Simulation summary

1. β-Si3N4, defect pair of a titanium-for-silicon substitution and a magnesium-for-silicon substitution: HSE06 (remark: the host may rearrange around Mg_Si–Ti_Si(+1)) net spin moment at charge +1 1 μB